Within r²SCAN, with independent particles, Heusler Ru$_2$TiAl is found to have an optical constant k of the film at 365 nm of 3.61 and a n (film, λ = 365 nm) of 4.20. Within r²SCAN, with independent particles, TiGeSi in #43 is found to have an optical constant k of the film at 365 nm of 2.82 and a n (film, λ = 365 nm) of 3.48. Within r²SCAN, with independent particles, Bi$_{12}$ZnO$_{20}$ sillenite is found to have an optical constant k of the film at 365 nm of 0.33 and a n (film, λ = 365 nm) of 2.93. La3ZnO in Cmcm was studied in r²SCAN, with independent particles, where its optical constant k of the film at 365 nm equals 1.76 and its n (film, λ = 365 nm) equals 1.32. CuV$_2$O$_6$ (copper metavanadate) in #2 was studied in r²SCAN+U with the gap of HSE06, with independent particles, where its optical constant k of the film at 365 nm equals 0.00 and its n (film, λ = 365 nm) equals 2.54. the Ba-Ag-Ga compound BaAgGa$_6$ in #123 was studied in r²SCAN, with independent particles, where its optical constant k of the film at 365 nm equals 3.59 and its n (film, λ = 365 nm) equals 2.11. the zirconium iron germanide ZrFe$_6$Ge$_6$ in #191 was studied in r²SCAN, with independent particles, where its optical constant k of the film at 365 nm equals 2.65 and its n (film, λ = 365 nm) equals 3.28. the Sc-Pd compound Sc$_3$Pd$_4$ in #148 was studied in r²SCAN, with independent particles, where its optical constant k of the film at 365 nm equals 2.22 and its n (film, λ = 365 nm) equals 2.68. Sr$_3$TeO$_6$ (strontium orthotellurate) in #14 was studied in r²SCAN with the gap of HSE06, with independent particles, where its optical constant k of the film at 365 nm equals 0.00 and its n (film, λ = 365 nm) equals 1.88. Within r²SCAN, with independent particles, Dy$_5$P$_4$S in #87 is found to have an optical constant k of the film at 365 nm of 1.47 and a n (film, λ = 365 nm) of 2.86.